Calculated properties

Q: What does r2SCAN give for Ba2ZnOsO6 (Fm-3m)?
A: The highest NQR line (O) is 1.32 MHz.